Within PBE+U, monoclinic Co2Li2TeO6 (C2/m) is found to have a unit cell volume of 239.1 Å³ and a number of atoms in the cell of 22.
AuF (P63/mmc) was studied in r2SCAN meta-GGA, where its unit cell volume equals 55.56 Å³ and its number of atoms in the cell equals 4.
Within HSE06 hybrid DFT, cubic ordered Sr0.75Ca0.25O (Pm-3m) is found to have a unit cell volume (8 atoms) of 131.6 Å³.
tetragonal cobalt tantalum oxide (CoTa2O6) (P42/mnm) was studied in r2SCAN meta-GGA, where its unit cell volume (Z = 2) equals 205.4 Å³.
tetragonal tantalum rhodium silicide (Ta2RhSi2) (P4/mbm) was studied in DFT (PBEsol), where its unit cell volume equals 146.2 Å³ and its number of formula units Z equals 2.
Ni2GaSb (Pmn21) was studied in DFT (PBEsol), where its unit cell volume (Z = 2) equals 118.0 Å³.
β-LiAl (Fd-3m) was studied in DFT (PBE), where its unit cell volume equals 256.5 Å³ and its number of formula units Z equals 8.
Within MACE-MPA-0 (machine-learned potential), cubic lead tantalum oxide (PbTaO3) (Pm-3m) is found to have a unit cell volume of 68.63 Å³ and a number of formula units Z of 1.
Within r2SCAN meta-GGA, cubic palladium platinum copper antimonide (PdPtCuSb) (F-43m) is found to have a unit cell volume of 254.1 Å³, a number of atoms in the cell of 16 and a volume per atom of 15.88 Å³.
Within PBE+D3(BJ), monoclinic SbP (P21) is found to have a unit cell volume (Z = 2) of 91.43 Å³ and a volume per atom of 22.86 Å³.
orthorhombic Ba7Ge2S6 (Imm2) was studied in r2SCAN meta-GGA, where its unit cell volume equals 1996 Å³ and its number of formula units Z equals 4.
Within PET-OMat-S (machine-learned potential), rhombohedral nickel carbide (Ni3C) (R-3c) is found to have a unit cell volume (hexagonal axes, 24 atoms) of 235.2 Å³.
Zr3Ni2Ge3 (Cmcm) was studied in r2SCAN meta-GGA, where its unit cell volume equals 523.2 Å³, its number of formula units Z equals 4 and its volume per atom equals 16.35 Å³.
Within rev-vdW-DF2, orthorhombic iron oxide (Fe4O5) (Cmcm) is found to have a unit cell volume of 349.2 Å³ and a number of atoms in the cell of 36.
monoclinic Zr2N2O (P21/m) was studied in DFT (PBE), where its unit cell volume equals 129.3 Å³, its number of atoms in the cell equals 10 and its volume per atom equals 12.93 Å³.
Within HSE06 hybrid DFT, MgSeO4 (I-4) is found to have a unit cell volume of 231.2 Å³ and a number of formula units Z of 2.